DFT results

Task: estimate the r²SCAN result for Ni$_{2}$Si (I4/mmm).
Answer: conventional cell volume (Z = 2) 72.90 Å³ and volume per atom 12.15 Å³

Q: What does r²SCAN+rVV10 give for KTlSr$_{2}$Br$_{6}$ (R3)?
A: The volume of the unit cell (hexagonal axes) is 1136 Å³ and the number of atoms in the cell is 30.

Q: What does PET-OMat-S (machine-learned potential) give for InAl$_{2}$NAs$_{2}$ (Imm2)?
A: The cell volume is 243.0 Å³ and the number of formula units Z is 2.

Q: What does r²SCAN+rVV10 give for RbBiSe$_{2}$ (R-3m)?
A: The unit cell volume (hexagonal axes, 12 atoms) is 379.7 Å³ and the volume per atom is 31.64 Å³.

Q: What does PBEsol give for CsRbScTlCl$_{6}$ (F-43m)?
A: The volume of the conventional unit cell is 1297 Å³ and the number of formula units Z is 4.

Q: What does r²SCAN give for Y$_{6}$Ru$_{4}$ZnCd (P4/mmm)?
A: The cell volume is 508.7 Å³ and the number of atoms in the cell is 24.

Task: estimate the HSE06 result for BaSc$_{2}$Mg (Fm-3m).
Answer: conventional cell volume 476.0 Å³ and number of atoms in the cell 16

Q: What does r²SCAN give for Pb$_{2}$Si$_{5}$N$_{8}$ (Pmn2$_{1}$)?
A: The volume of the unit cell (Z = 2) is 370.5 Å³.

Q: What does r²SCAN+rVV10 give for BeC$_{2}$ (P4$_{2}$/mnm)?
A: The unit cell volume is 57.68 Å³ and the number of atoms in the cell is 6.

Task: estimate the HSE06 result for TiPd$_{2}$Zn (I4/mmm).
Answer: unit cell volume 116.6 Å³ and number of atoms in the cell 8

Q: What does r²SCAN give for BO (I-42d)?
A: The cell volume is 232.0 Å³, the number of formula units Z is 8 and the volume per atom is 14.50 Å³.

Task: estimate the r²SCAN result for Y2WC2 (P42/mnm).
Answer: unit cell volume 324.4 Å³ and number of atoms in the cell 20